crystal  symmetry  method  result
Eu2HfTiO6  Fm-3m  PBE+U  unit cell volume 526.8 Å³; number of formula units Z 4; volume per atom 13.17 Å³
Bi11SnF36  C2  r²SCAN0  unit cell volume 1227 Å³; number of formula units Z 2
TaNS  P4/nmm  DFT (PBEsol)  unit cell volume (6 atoms) 75.41 Å³
tetragonal BaO2  -  DFT-LDA  unit cell volume (Z = 2) 94.17 Å³; volume per atom 15.69 Å³
MnIrMg4  No. 97  r2SCAN meta-GGA  unit cell volume 229.8 Å³; number of formula units Z 2
SbAsTe3  No. 12  r²SCAN+rVV10  unit cell volume (Z = 4) 629.0 Å³
cubic PbZrO3  Pm-3m  DFT (PBE)  unit cell volume (Z = 1) 73.99 Å³; volume per atom 14.80 Å³
CuAgSr2O4  No. 123  DFT (PBEsol)  unit cell volume (8 atoms) 110.2 Å³
Ta  No. 229  BLYP  unit cell volume 37.57 Å³; number of atoms in the cell 2
Ni2SeO3F2  No. 62  r²SCAN+U  unit cell volume (32 atoms) 372.8 Å³
HgTlSbS3  No. 11  r²SCAN+rVV10  unit cell volume 312.1 Å³; number of formula units Z 2
ordered CdTe0.75Se0.25  No. 121  r²SCAN+rVV10  unit cell volume (16 atoms) 530.2 Å³
ZnCaRb2F6  No. 123  DFT (PBEsol)  unit cell volume 157.6 Å³; number of formula units Z 1
PbTcO4Cl  Pmn21  r2SCAN meta-GGA  unit cell volume (Z = 2) 242.1 Å³
Fe3Co2Ni  P4/mmm  r2SCAN meta-GGA  unit cell volume (6 atoms) 68.64 Å³
Sc5Te  No. 123  r2SCAN meta-GGA  unit cell volume (6 atoms) 144.4 Å³
ScB2C  Pbam  DFT (PBE)  unit cell volume (16 atoms) 149.1 Å³
Pd4HfMg3  No. 123  DFT (PBEsol)  unit cell volume 129.8 Å³; number of formula units Z 1
ordered Hf0.5Zr0.5Se2  No. 59  SevenNet-l3i5+D3(BJ) (machine-learned potential)  unit cell volume (12 atoms) 281.8 Å³; volume per atom 23.48 Å³
HgBe3S4  No. 215  r2SCAN meta-GGA  unit cell volume (Z = 1) 136.5 Å³; volume per atom 17.06 Å³
Th3Ni2PtAl3  P-62m  r2SCAN meta-GGA  unit cell volume (Z = 1) 179.7 Å³
CuCl3  No. 2  r²SCAN+rVV10  unit cell volume 184.6 Å³; number of atoms in the cell 8
antifluorite Li2Te  Fm-3m  PBE+D3(BJ)  unit cell volume (12 atoms) 261.1 Å³
LaAgO2  No. 166  SevenNet-0 (machine-learned potential)  unit cell volume (hexagonal axes, 12 atoms) 237.8 Å³; volume per atom 19.81 Å³
Cu3TlO2  No. 3  PBEsol+U  unit cell volume 186.7 Å³; number of atoms in the cell 12
CuInAlTe4  P1  r²SCAN+rVV10  unit cell volume (28 atoms) 862.7 Å³
ordered Sr0.25Ca0.75  No. 221  DFT (PBE)  unit cell volume 180.6 Å³; number of atoms in the cell 4
gamma-AlTi  No. 123  EAM (force field)  unit cell volume (Z = 1) 33.46 Å³
BaAl2SnO6  P4/mmm  SevenNet-l3i5 (machine-learned potential)  unit cell volume 112.4 Å³; number of atoms in the cell 10; volume per atom 11.24 Å³
NpTb3Cs3S8  No. 166  r²SCAN+rVV10  unit cell volume (hexagonal axes) 1375 Å³; number of formula units Z 3
Pd6NbSb  No. 123  DFT (PBEsol)  unit cell volume 123.6 Å³; number of formula units Z 1
CdMgF4  No. 65  DFT (PBEsol)  unit cell volume 157.3 Å³; number of formula units Z 2